RbTbS2 (space group R-3m) by HSE06 (remark: 4f levels left out) → computed energy gap 3.17 eV